{"formula": "Tl6OSe2", "sg": "C2/m, No. 12", "xc": "r2SCAN+rVV10", "E_hull [meV/atom]": 38, "atomization energy per atom [eV atom⁻¹]": 2.96, "mass per unit volume [g/cm3]": 9.28, "DFT+SOC formation energy [eV atom⁻¹]": -0.402}
{"formula": "NaLaCd2O4 (sodium lanthanum cadmium oxide)", "sg": "I4/mmm, No. 139", "xc": "DFT (r2SCAN)", "E_hull [meV/atom]": 34, "atomization energy per atom [eV atom⁻¹]": 4.35, "mass per unit volume [g/cm3]": 6.68}
{"formula": "LiYPaSe4 (lithium yttrium protactinium selenide)", "sg": "Imma, No. 74", "xc": "r2SCAN+rVV10", "E_hull [meV/atom]": 45, "atomization energy per atom [eV atom⁻¹]": 5.16, "mass per unit volume [g/cm3]": 5.35, "DFT+SOC formation energy [eV atom⁻¹]": -1.778}
{"formula": "C8H18N2NiP2S2", "sg": "P21/c, No. 14", "xc": "r2SCAN+rVV10", "E_hull [meV/atom]": 127, "atomization energy per atom [eV atom⁻¹]": 4.14, "mass per unit volume [g/cm3]": 1.58}
{"formula": "Ag2PdF4 (silver palladium fluoride)", "sg": "I4/mmm, No. 139", "xc": "DFT (r2SCAN)", "E_hull [meV/atom]": 39, "atomization energy per atom [eV atom⁻¹]": 3.16, "mass per unit volume [g/cm3]": 6.30}
{"formula": "RbMgPdF6 (rubidium magnesium palladium fluoride)", "sg": "Imma, No. 74", "xc": "DFT (r2SCAN)", "E_hull [meV/atom]": 43, "atomization energy per atom [eV atom⁻¹]": 3.96, "mass per unit volume [g/cm3]": 3.89}
{"formula": "AgAlSe2O8", "sg": "P-3, No. 147", "xc": "DFT (r2SCAN)", "E_hull [meV/atom]": 16, "atomization energy per atom [eV atom⁻¹]": 4.00, "mass per unit volume [g/cm3]": 4.65}
{"formula": "Bi2CuRuO6", "sg": "P21/c", "xc": "r2SCAN+U", "E_hull [meV/atom]": 78, "mass per unit volume [g/cm3]": 8.95, "DFT+SOC formation energy [eV atom⁻¹]": -1.081}
{"formula": "Ra3Mn2RuO9", "sg": "R3m", "xc": "r2SCAN+U", "E_hull [meV/atom]": 26, "mass per unit volume [g/cm3]": 8.14, "DFT+SOC formation energy [eV atom⁻¹]": -2.322}
{"formula": "Li2PmNpO6", "sg": "R-3", "xc": "DFT (r2SCAN)", "remark": "4f levels left out", "E_hull [meV/atom]": 60, "mass per unit volume [g/cm3]": 6.24}
{"formula": "Ba4P2Se", "sg": "I41/amd, No. 141", "xc": "r2SCAN+rVV10", "E_hull [meV/atom]": 86, "atomization energy per atom [eV atom⁻¹]": 4.17, "mass per unit volume [g/cm3]": 4.24}
{"formula": "KLiIn2O4", "sg": "Cmcm", "xc": "DFT (r2SCAN)", "E_hull [meV/atom]": 44, "atomization energy per atom [eV atom⁻¹]": 4.16, "mass per unit volume [g/cm3]": 5.58}
{"formula": "Tl3Pu3HfTe8", "sg": "R-3m", "xc": "r2SCAN+rVV10", "E_hull [meV/atom]": 22, "atomization energy per atom [eV atom⁻¹]": 4.00, "mass per unit volume [g/cm3]": 7.71, "DFT+SOC formation energy [eV atom⁻¹]": -0.960}
{"formula": "NaLi4ReO6 (sodium lithium rhenium oxide)", "sg": "C2/m, No. 12", "xc": "DFT (r2SCAN)", "E_hull [meV/atom]": 25, "atomization energy per atom [eV atom⁻¹]": 4.74, "mass per unit volume [g/cm3]": 4.95, "DFT+SOC formation energy [eV atom⁻¹]": -2.068}
{"formula": "Cs2SeF6", "sg": "P-3m1", "xc": "DFT (r2SCAN)", "E_hull [meV/atom]": 0.0, "atomization energy per atom [eV atom⁻¹]": 3.42, "mass per unit volume [g/cm3]": 4.45}
{"formula": "C12H5N5O2S6", "sg": "P-1, No. 2", "xc": "r2SCAN+rVV10", "E_hull [meV/atom]": 413, "atomization energy per atom [eV atom⁻¹]": 4.92, "mass per unit volume [g/cm3]": 1.91}